DFT results

Compound	Symmetry	Method	Result
tetragonal CsAgH2I4	I422, No. 97	TPSSh	volume of the unit cell (16 atoms) 567.2 Å³; volume per atom 35.45 Å³
tetragonal CdBe4SSe4	I-4m2, No. 119	hybrid DFT (HSE06)	volume of the unit cell 369.0 Å³; number of atoms in the cell 20
tetragonal InGa2P2As	I-4m2, No. 119	PET-OMat-S (machine-learned potential)	volume of the unit cell 283.7 Å³; number of formula units Z 2
tetragonal InAl4PSb4	I-4, No. 82	hybrid DFT (HSE06)	volume of the unit cell (20 atoms) 563.5 Å³
orthorhombic La4Mg5Sn6	Cmc2_1, No. 36	DFT (r2SCAN)	volume of the unit cell 1732 Å³; number of atoms in the cell 60
hexagonal Ta2Nb2CrWN6	P-6, No. 174	PET-OMat-S (machine-learned potential)	volume of the unit cell (12 atoms) 133.3 Å³
monoclinic Cu3Al2GaSe6	C2, No. 5	HSE06+D3	volume of the unit cell (Z = 2) 516.0 Å³; volume per atom 21.50 Å³
PdPtAgGa	I4/mmm	SevenNet-l3i5 (machine-learned potential)	volume of the unit cell 254.9 Å³; number of formula units Z 4
BaSr2Nb6F20	Cc	DFT (r2SCAN)	volume of the unit cell 1916 Å³; number of formula units Z 4
monoclinic Hg2Cd2ZnSe5	C2, No. 5	HSEsol	volume of the unit cell 536.8 Å³; number of formula units Z 2
triclinic C8H6ClN3O2S4	P-1, No. 2	r²SCAN+rVV10	volume of the unit cell (48 atoms) 632.2 Å³
UNi2Ge2	I4/mmm	DFT (r2SCAN)	volume of the unit cell 161.4 Å³; number of atoms in the cell 10; volume per atom 16.14 Å³